{"compound": "Cu₂MgSiS₄", "space_group": "I4̄2m", "system": "point defect Al_{Mg}", "method": "DFT-HSE06", "remark": "further charges may be stable", "transition level above valence band (+1/0) [eV]": 2.39, "transition level below conduction band (+1/0) [eV]": 0.59, "transition level above valence band (0/-1) [eV]": 2.80, "transition level below conduction band (0/-1) [eV]": 0.18}
{"compound": "C₁₆H₁₂K₂O₆", "space_group": "P2₁/c", "system": "point defect V_{H}, site 4e at 0.19 0.71 0.24", "method": "r2SCAN+rVV10 with HSE06 band edges", "transition level above valence band (+1/0) [eV]": 2.07, "transition level below conduction band (+1/0) [eV]": 2.63, "transition level above valence band (0/-1) [eV]": 3.33, "transition level below conduction band (0/-1) [eV]": 1.37}
{"compound": "amorphous HfSiO4", "system": "As on Si's site, mean over sites", "method": "DFT-HSE06", "remark": "this method failed its lab check; a learned potential made the glass", "transition level above valence band (+1/0) [eV]": 3.68, "transition level below conduction band (+1/0) [eV]": 2.26, "transition level above valence band (0/-1) [eV]": 1.93, "transition level below conduction band (0/-1) [eV]": 4.01, "transition level above valence band (+1/-1) [eV]": 2.81, "transition level below conduction band (+1/-1) [eV]": 3.13}
{"compound": "Al2SbAs", "space_group": "I-42d", "system": "Al vacancy", "method": "r2SCAN+rVV10 with HSE06 band edges", "remark": "further charges may be stable", "transition level above valence band (-2/-3) [eV]": 1.40, "transition level below conduction band (-2/-3) [eV]": 0.43}